Task: estimate the a thermal average over PBEsol's bands (fitted to HSE06's, with spin-orbit coupling) result for zinc-blende CdTe [F-43m] (carriers: both).
Answer: electrons' conductivity mass on HSE06's bands 0.103 mₑ and holes' conductivity mass on HSE06's bands 0.557 mₑ